r2SCAN gives NaPd2 in Fd-3m a volume of the conventional unit cell of 424.8 Å³ and a number of formula units Z of 8.